formula; symmetry; theory; conventional cell volume [Å³]; number of formula units Z
ZrMn6Sn4Ge2; P6/mmm; r2SCAN; 220.6; 1